First-principles data

When AlB3GaN5 in R3m (external pressure of 20 GPa) is calculated with PET-OMAD-S (machine-learned potential), the lowest optical phonon at the zone centre (negative if imaginary) is 155.8 cm⁻¹.
When Ca2GeO6Ti in Fm-3m is calculated with DFT (PBEsol), the lowest optical phonon at the zone centre (negative if imaginary) is -197.1 cm⁻¹, the mean electronic relative permittivity is 5.114, the long-wavelength refractive index (mean over directions) is 2.261 and the birefringence (extraordinary less ordinary index) is 0.000.
We ran r2SCAN meta-GGA on In4Al2AsPSb4 in C2 and found that its lowest optical phonon at the zone centre (negative if imaginary) is 41.44 cm⁻¹.
We ran DFT (PBEsol) on tetragonal AgGaS2 (under uniaxial strain of +2.4% in the [110] direction) and found that its lowest optical phonon at the zone centre (negative if imaginary) is 33.33 cm⁻¹.
When AgAu3Sc2 in P4mm is calculated with PET-OMat-S (machine-learned potential), the lowest optical phonon at the zone centre (negative if imaginary) is 64.70 cm⁻¹.
We ran r2SCAN+D3(BJ) on S5Sb4 in P21 (external pressure of 3 GPa) and found that its lowest optical phonon at the zone centre (negative if imaginary) is 31.85 cm⁻¹.
We ran PBE0 on AuLa3S6 in P-1 (under biaxial strain of -3.6% in the (001) plane) and found that its lowest optical phonon at the zone centre (negative if imaginary) is 48.42 cm⁻¹.
We ran SevenNet-l3i5 (machine-learned potential) on CoTa3W2 in P4/mmm and found that its lowest optical phonon at the zone centre (negative if imaginary) is 57.33 cm⁻¹.
When F6GaV in R-3 is calculated with r2SCAN meta-GGA, the lowest optical phonon at the zone centre (negative if imaginary) is 137.1 cm⁻¹.
When AuLi5O4 in C2/m is calculated with DFT (PBEsol), the lowest optical phonon at the zone centre (negative if imaginary) is 174.9 cm⁻¹, the mean electronic relative permittivity is 3.842 and the long-wavelength refractive index (mean over directions) is 1.960.
When Ba2CuIr in R3m (external pressure of 2 GPa) is calculated with r2SCAN meta-GGA, the lowest optical phonon at the zone centre (negative if imaginary) is 58.01 cm⁻¹.
We ran MACE-MPA-0 (machine-learned potential) on CoNb4PdTi6 in I4/mmm (under biaxial strain of +0.5% in the (110) plane) and found that its lowest optical phonon at the zone centre (negative if imaginary) is 70.44 cm⁻¹.
When CdZn3S3Se in P3m1 is calculated with r2SCAN meta-GGA, the lowest optical phonon at the zone centre (negative if imaginary) is 40.22 cm⁻¹, the mean lattice thermal conductivity at 300 K is 10.19 W/(m K), the lattice thermal conductivity across the c axis at 300 K is 11.16 W/(m K), the lattice thermal conductivity along the c axis at 300 K is 8.261 W/(m K) and the mean lattice thermal conductivity at 300 K with a single isotope of each element is 10.65 W/(m K).
We ran DFT (PBEsol) on BeRbSb in P-6m2 and found that its lowest optical phonon at the zone centre (negative if imaginary) is 70.37 cm⁻¹.
When BiTeSe in C2/m is calculated with PET-OMAD-S (machine-learned potential), the lowest optical phonon at the zone centre (negative if imaginary) is 41.05 cm⁻¹.
We ran HSE06 hybrid DFT on Ag2O4SiZn in Pc and found that its lowest optical phonon at the zone centre (negative if imaginary) is 45.82 cm⁻¹.
We ran HSE12s on AlCrF6 in R-3 and found that its lowest optical phonon at the zone centre (negative if imaginary) is 91.94 cm⁻¹.
We ran SevenNet-l3i5+D3(BJ) (machine-learned potential) on Br2NbTe2 in P-1 (lattice fixed to that of NbSe2Br2) and found that its lowest optical phonon at the zone centre (negative if imaginary) is 56.57 cm⁻¹.
When O7Si2SrZr in C2 (lattice fixed to that of SrZrGe2O7) is calculated with r2SCAN meta-GGA, the lowest optical phonon at the zone centre (negative if imaginary) is 36.05 cm⁻¹, the mean electronic relative permittivity is 3.184 and the long-wavelength refractive index (mean over directions) is 1.784.
We ran DFT (PBEsol) on FH2Na2Rb in I4/mmm and found that its lowest optical phonon at the zone centre (negative if imaginary) is -81.99 cm⁻¹, its mean electronic relative permittivity is 2.797, its long-wavelength refractive index (mean over directions) is 1.672 and its birefringence (extraordinary less ordinary index) is -0.053.
We ran PET-OMAD-S (machine-learned potential) on Cd5SSe5Zn in R3 (under biaxial strain of -1% in the (0001) plane) and found that its lowest optical phonon at the zone centre (negative if imaginary) is 34.90 cm⁻¹.
When Be2CdS2Se in Imm2 (uniaxial strain ∥ [100]: +1.6%, transverse dimensions constant) is calculated with r2SCAN meta-GGA, the lowest optical phonon at the zone centre (negative if imaginary) is 87.55 cm⁻¹, the mean electronic relative permittivity is 5.535 and the long-wavelength refractive index (mean over directions) is 2.353.
When HfOSn in P3m1 is calculated with HSE06 hybrid DFT, the lowest optical phonon at the zone centre (negative if imaginary) is 67.02 cm⁻¹.
We ran DFT (PBEsol) on MgSiF6 in Fm-3m and found that its lowest optical phonon at the zone centre (negative if imaginary) is -47.47 cm⁻¹, its mean electronic relative permittivity is 1.855, its long-wavelength refractive index (mean over directions) is 1.362 and its birefringence (extraordinary less ordinary index) is 0.000.